Simulation summary

Zr2NbSn [P4/mmm]
functional: r2SCAN
volume of the unit cell (4 atoms): 83.72 Å³
volume per atom: 20.93 Å³